First-principles data

Crystal; Symmetry; Theory; Result
ZnSc3InGa4TiO15; #12; r2SCAN; "G-modulus 64 GPa; Young's modulus (Y) 169 GPa"
Mn(BF4)F; #15; r2SCAN+U; "B/G 1.75; longitudinal sound velocity 3.86 km s⁻¹; transverse acoustic velocity 2.20 km s⁻¹; mean sound velocity v_m 2.44 km s⁻¹; T_D 308 K; minimum lattice thermal conductivity 0.83 W m⁻¹ K⁻¹"